Calculations on monoclinic CdSn2Te3 in C2/c, #15 with PBEsol yield a cell volume of 706.3 Å³ and a number of atoms in the cell of 24. With r2SCAN+D3(BJ)-ATM, we obtain for monoclinic Cd2ZnC3N6 in C2/m, #12 a cell volume V (24 atoms) of 292.3 Å³ and a volume per atom of 12.18 Å³. With PBE, we obtain for trigonal AlGa2P3 in P3m1, #156 a volume of the conventional unit cell of 127.1 Å³, a number of formula units Z of 1 and a volume per atom of 21.18 Å³. Calculations on Hg4Se3S in P-43m with Stillinger-Weber (force field) yield a conventional cell volume (8 atoms) of 218.8 Å³ and a volume per atom of 27.35 Å³. Calculations on mohite (dicopper tin trisulfide) with vdW-DF2 yield a unit cell volume (24 atoms) of 545.8 Å³. With HSE06, we obtain for trigonal Hg3Cd3S4Se2 in P3m1, #156 a volume of the unit cell of 322.5 Å³ and a number of formula units Z of 1. With SevenNet-0 (machine-learned potential), we obtain for trigonal ZnCdS2 in P3m1, #156 a volume of the conventional unit cell of 185.1 Å³, a number of atoms in the cell of 8 and a volume per atom of 23.14 Å³. With r2SCAN+rVV10, we obtain for Ti2Ni3 in C2/m a cell volume V of 124.1 Å³ and a number of atoms in the cell of 10. Calculations on trigonal Zn2MgO3 in P3m1, #156 with r²SCAN yield a unit-cell volume of 141.7 Å³ and a number of atoms in the cell of 12. With r²SCAN, we obtain for orthorhombic MoWO4 in Cmmm, #65 a unit cell volume of 132.5 Å³, a number of formula units Z of 2 and a volume per atom of 11.04 Å³. With HSE06, we obtain for monoclinic Pt2FeZr in C2/m, #12 a cell volume (Z = 2) of 127.3 Å³ and a volume per atom of 15.92 Å³. Calculations on tetragonal MoInF4 in I41md, #109 with r2SCAN+U yield a unit cell volume (Z = 4) of 414.7 Å³. With HSE06+D3, we obtain for tetragonal AlInCu2S4 in I-4, #82 a unit-cell volume of 308.2 Å³ and a number of atoms in the cell of 16. With PET-OMat-S (machine-learned potential), we obtain for Fe7Ni in Pmmm a volume of the unit cell (8 atoms) of 92.11 Å³. With r²SCAN, we obtain for tetragonal Mo2MgO6 in P42/mnm, #136 a unit cell volume of 195.8 Å³, a number of formula units Z of 2 and a volume per atom of 10.88 Å³. With r2SCAN+rVV10, we obtain for monoclinic LiGe2Br5 in C2/c, #15 a unit cell volume of 863.7 Å³, a number of atoms in the cell of 32 and a volume per atom of 26.99 Å³. With PW91, we obtain for trigonal WTiHfN3 in P3m1, #156 a volume of the conventional unit cell (Z = 1) of 63.12 Å³ and a volume per atom of 10.52 Å³. Calculations on TiTaB2 in R-3m with PBE yield a unit cell volume (hexagonal axes) of 142.7 Å³, a number of formula units Z of 3 and a volume per atom of 11.89 Å³. With optB88-vdW+U, we obtain for CdZn3S3Se in P3m1 a cell volume of 173.4 Å³ and a number of formula units Z of 1. With MACE-MPA-0 (machine-learned potential), we obtain for tetragonal Al5NiY in P4/mmm, #123 a unit cell volume of 120.9 Å³ and a number of atoms in the cell of 7. Calculations on orthorhombic Zr2ScKO6 in Pmm2, #25 with r²SCAN yield a volume of the unit cell of 143.9 Å³, a number of atoms in the cell of 10 and a volume per atom of 14.39 Å³. With r²SCAN, we obtain for RbZnIn2P3 in Ama2 a volume of the unit cell (Z = 4) of 728.6 Å³. With PET-OMat-S (machine-learned potential), we obtain for tetragonal GaPt in P4/mmm, #123 a unit-cell volume of 30.87 Å³ and a number of atoms in the cell of 2. Calculations on cubic InMnCo2 in Fm-3m, #225 with r2SCAN+rVV10 yield a conventional cell volume (Z = 4) of 213.1 Å³. Calculations on SrTi2Bi2O in P4/mmm with PBEsol yield a unit-cell volume of 134.0 Å³ and a number of atoms in the cell of 6. With PBEsol, we obtain for tetragonal Al4OsMoLi2 in P4/mmm, #123 a volume of the conventional unit cell of 111.8 Å³, a number of atoms in the cell of 8 and a volume per atom of 13.98 Å³. With r²SCAN, we obtain for cubic InSc3O in Pm-3m, #221 a unit cell volume of 87.72 Å³ and a number of atoms in the cell of 5. Calculations on hexagonal tungsten(VI) sulfide in P6/mmm, #191 with PBE yield a volume of the unit cell (Z = 3) of 336.3 Å³. With r²SCAN, we obtain for orthorhombic Au5Os in Cmmm, #65 a cell volume V of 202.8 Å³ and a number of formula units Z of 2. Calculations on tetragonal PdSr2 in I4/mcm, #140 with PBEsol yield a volume of the unit cell (12 atoms) of 383.3 Å³. With HSE06, we obtain for trigonal RbCsTeF6 in P3, #143 a unit-cell volume of 177.8 Å³ and a number of formula units Z of 1. Calculations on D019 Ti3In in P63/mmc with PET-MAD-S 1.6 (machine-learned potential) yield a volume of the conventional unit cell of 143.7 Å³ and a number of atoms in the cell of 8.